First-principles data

Ba2ZnB6O12 (space group P-1) by DFT (r2SCAN) → electron density-of-states effective mass 0.66 m₀, N_c at 300 K 1.3e+19 cm⁻³, energy of the next conduction band above the lowest one 1.33 eV, effective hole mass 2.9 m₀, valence-band density-of-states effective mass 5.4 m₀, effective density of states in the valence band at 300 K 3.1e+20 cm⁻³
(LuxBi1−x)2Sn2O7 (x = 0.9) (space group Fd-3m, No. 227), random-alloy phase by DFT (r2SCAN) → mixing enthalpy 0.2 meV atom⁻¹, mixing enthalpy interaction parameter 0.011 eV per shared site, density 8.50 g/cm³, relative volume of mixing ΔV_mix/V_Vegard 0.0 %
TiMoZn4 (space group F-43m, No. 216) by DFT-PBEsol → lowest zone-center optical phonon frequency (negative if imaginary) 84.71 cm⁻¹, e-ph coupling constant 0.227, mean free path of electrons at 300 K 6.154 nm
monocalcium aluminate (space group C2, No. 5) by DFT (r2SCAN) → formation energy from the elements -3.30 eV atom⁻¹; vs experimental value: CaAl2O4 (amorphous): formation enthalpy -545 kcal/mol (298 K, glass)
SrY3Rh8 (space group R3m, No. 160) by DFT (r2SCAN) → formation energy from the elements -0.65 eV atom⁻¹
Li2CrV3O8 (space group C2/c) by r2SCAN+U → electron effective mass along a direction 4° from [001] 1.6 m₀, effective electron mass in the b direction 2.7 m₀, electron effective mass at 4° from the normal to the bc plane 10 m₀
Na2Sn3O7 (space group P-1) by DFT (r2SCAN) → computed E_gap 2.83 eV
Hf2S3Te (space group P3m1, No. 156) by HSE06+D3(BJ) → lowest zone-center optical phonon frequency (negative if imaginary) 27.63 cm⁻¹